Within DFT (r2SCAN), Sc4AuCd3 in P4/mmm is found to have a magnetic moment per formula unit of 0.00 μB. Within hybrid DFT (HSE06), Rh2CoSb in I4/mmm is found to have a magnetic moment per formula unit of 2.54 μB. Within DFT (r2SCAN), Tl3ZnF5 in P1 is found to have a magnetic moment per formula unit of 0.00 μB. Th2GeP in R-3m was studied in DFT (PBEsol), where its magnetic moment per formula unit equals 0.00 μB. Au3IBr in Cmcm was studied in DFT (r2SCAN), where its magnetic moment per formula unit equals 0.00 μB. Fe2Co2Pt5Au3 in Cm was studied in DFT (r2SCAN) (remark: another spin order may be lower), where its magnetic moment per formula unit equals 13.06 μB. Within DFT (PBEsol), ZrMn6Al3As3 in P-6m2 (remark: another spin order may be lower) is found to have a magnetic moment per formula unit of 11.54 μB. GdZnI5 in P-1 was studied in r²SCAN+rVV10 (remark: the magnetic order is undecided), where its magnetic moment per formula unit equals 0.00 μB.